According to r²SCAN+rVV10, the (10-12) surface of Ga2S (space group P63/mmc) has an E_vac − E_F of 4.39 eV. At the r²SCAN+rVV10 with HSE06 band edges level, a film of Si₃Ge(112) [P-4m2] [diamond structure (110)] on CsAgO(110) [I4/m] shows a valence band offset (Si₃Ge relative to CsAgO) of 1.32 eV and a conduction band offset (Si₃Ge relative to CsAgO) of -0.58 eV.